formula, space group, functional, density-of-states mass of conduction electrons [m_0], conduction band effective density of states N_c at 300 K [cm^-3], spacing of the two lowest conduction bands in the spin channel of the CBM [eV], energy of the opposite-spin conduction band minimum above the CBM [eV], effective mass (holes) [m_0], density of states effective mass of holes [m_0]
Cs₃Na₃MnCl₈, "R3̄m, #166", r2SCAN+U+rVV10, 0.30, 4.2e+18, 0.43, 0.21, 13, 13